First-principles data

NiF3 [R-3] by PBEsol -> E_f -1.6 eV/atom
ScTiCuGa [F4̄3m] by r2SCAN -> E_f -0.4 eV/atom
Ta₂NiS₅ (tantalum nickel sulfide) [Cmcm] by vdW-DF-cx -> E_f -1.0 eV/atom
ScAl₂Ge [P4/mmm] by r2SCAN -> E_f -0.4 eV/atom
Rb2Np3RuO12 [R-3m] by r2SCAN -> E_f -2.6 eV/atom
SrPuI4 [C2/m] by r²SCAN+rVV10 -> E_f -1.6 eV/atom
Ni₂AuIn [P4/mmm] by r2SCAN -> E_f -0.1 eV/atom
La2Pd3PtIn2 [P3m1] by r2SCAN -> E_f -0.9 eV/atom
LaNpF₆ [Imm2] by r2SCAN -> E_f -4.3 eV/atom
Tl₂Ga₂SSe₃ [R3m] by MACE-MPA-0 (machine-learned potential) (remark: doubtful: it includes the strain energy of another functional's geometry) -> E_f -0.3 eV/atom
LaOsRhB₂ [F222] by r2SCAN -> E_f -0.7 eV/atom
Sc₂CrPd₉ [P4/mmm] by PBEsol -> E_f -0.6 eV/atom
Re₂BeB₃ [P3m1] by r2SCAN -> E_f -0.3 eV/atom
CuAuGa₂Te₄ [I4̄] by r²SCAN+rVV10 -> E_f -0.3 eV/atom
MnFe3GeSi3 [R3] by r2SCAN -> E_f -0.2 eV/atom
ordered Cd₀.₈Hg₀.₂Te [R3m] by WC -> E_f -0.2 eV/atom
Mo₂WPd₃AlGe₂ [Pm] by HSE06 (remark: doubtful: it includes the strain energy of another functional's geometry) -> E_f -0.1 eV/atom
Sc3Ru2Si3 [Cmcm] by r2SCAN -> E_f -0.9 eV/atom
HfSnWSe₆ [P3m1] by r²SCAN+rVV10 -> E_f -0.8 eV/atom
HfNiCu [Cmcm] by r2SCAN -> E_f -0.4 eV/atom
Sr2Pd2Al3 [C2/m] by r2SCAN -> E_f -0.7 eV/atom
Hf₃Zr₂Ti₂N₇ [C2/m] by r²SCAN+SOC -> E_f -1.9 eV/atom
La₄FeSi [P1̄] by r2SCAN -> E_f -0.2 eV/atom
MgTiNb [P4/nmm] by r2SCAN -> E_f 0.1 eV/atom